DFT results

Zn2Sn2Sb3N (C2) by DFT-r2SCAN → unit cell volume (Z = 2) 412.0 Å³, volume per atom 25.75 Å³
triclinic SrAuSnF$_7$ (No. 1) by DFT-r2SCAN → unit cell volume (Z = 6) 979.2 Å³
La2AsSb (P63/mmc) by DFT-r2SCAN → unit cell volume (8 atoms) 264.0 Å³
Rb2KAg3Sb2 (R-3m) by PET-OMat-S (machine-learned potential) → unit cell volume (hexagonal axes, Z = 3) 833.4 Å³
tetragonal Pt$_2$AlGaGe$_2$ (No. 115) by DFT-HSE06 → unit cell volume 105.1 Å³, number of formula units Z 1
orthorhombic molybdenum trisulfide (No. 74) by GFN1-xTB (tight binding) → unit cell volume 310.1 Å³, number of formula units Z 4
orthorhombic PbSrZr$_2$O$_6$ (No. 38) by DFT (LDA) → unit cell volume (Z = 2) 280.2 Å³, volume per atom 14.01 Å³
Al2CrBO6 (P1) by r2SCAN+U → unit cell volume (Z = 2) 170.6 Å³
tetragonal TiTeF$_8$ (No. 82) by r2SCAN+rVV10 → unit cell volume 1298 Å³, number of formula units Z 8, volume per atom 16.23 Å³
KPdPb (P4/nmm) by DFT-r2SCAN → unit cell volume (6 atoms) 185.6 Å³, volume per atom 30.93 Å³
rhombohedral germanium diiodide (No. 166) by r2SCAN+rVV10 → unit cell volume (hexagonal axes) 321.4 Å³, number of atoms in the cell 9
Na2SnZrS4 (P2/m) by DFT-PBEsol → unit cell volume 171.3 Å³, number of formula units Z 1
cubic strontium germanate by DFT-PBEsol → unit cell volume (5 atoms) 55.20 Å³
rhombohedral YTi$_{30}$C$_{31}$ (No. 148) by DFT-r2SCAN → unit cell volume (hexagonal axes) 1918 Å³, number of atoms in the cell 186, volume per atom 10.31 Å³
orthorhombic SrPb (No. 63) by r2SCAN+rVV10 → unit cell volume 286.5 Å³, number of formula units Z 4
orthorhombic Ti(SO$_4$)(OH)$_2$ (No. 62) by DFT-r2SCAN → unit cell volume (40 atoms) 439.2 Å³, volume per atom 10.98 Å³
LiNbO3-type magnesium titanate (No. 161) by rigid-ion Morse (force field) → unit cell volume (hexagonal axes, 30 atoms) 308.6 Å³
orthorhombic-I ZrO2 (Pbca) by BEEF-vdW → unit cell volume (24 atoms) 278.0 Å³
orthorhombic Si$_3$C (No. 44) by DFT-PBEsol → unit cell volume (16 atoms) 235.9 Å³, volume per atom 14.75 Å³
D022 niobium trialuminide by PW91 → unit cell volume (Z = 2) 128.5 Å³
rhombohedral InBN$_2$ (No. 160) by DFT-PBEsol → unit cell volume (hexagonal axes, 12 atoms) 124.4 Å³
cubic Mn$_2$WAl (No. 225) by DFT-r2SCAN → unit cell volume 228.2 Å³, number of atoms in the cell 16, volume per atom 14.26 Å³
FeMo (Pm-3m) by MACE-MPA-0 (machine-learned potential) → unit cell volume (2 atoms) 26.85 Å³, volume per atom 13.43 Å³
monoclinic HgIn$_2$PbICl$_3$ (No. 8) by DFT-r2SCAN → unit cell volume (Z = 2) 513.7 Å³
triclinic Hf$_2$WO$_7$ (No. 1) by r2SCAN+rVV10 → unit cell volume (Z = 8) 957.6 Å³
tetragonal Nb$_2$Rh$_2$TlSb (No. 122) by PET-OMAD-S (machine-learned potential) → unit cell volume (Z = 4) 464.7 Å³
orthorhombic TaRh$_6$Au$_2$ (No. 71) by PET-MAD-S 1.6 (machine-learned potential) → unit cell volume (Z = 2) 267.8 Å³
tetragonal TaCuAl (No. 107) by MS1 → unit cell volume 86.80 Å³, number of formula units Z 2, volume per atom 14.47 Å³
tetragonal Ta$_4$WPd$_3$Se (No. 129) by DFT-r2SCAN → unit cell volume 309.6 Å³, number of formula units Z 2
Ir4SiGe (P-6m2) by DFT-PBEsol → unit cell volume 83.13 Å³, number of formula units Z 1
hexagonal Pb$_6$SiO$_8$ (No. 186) by MACE-MPA-0 (machine-learned potential) → unit cell volume 634.7 Å³, number of atoms in the cell 30
orthorhombic osmium tetraphosphide (No. 20) by DFT (LDA) → unit cell volume (Z = 4) 306.5 Å³, volume per atom 15.32 Å³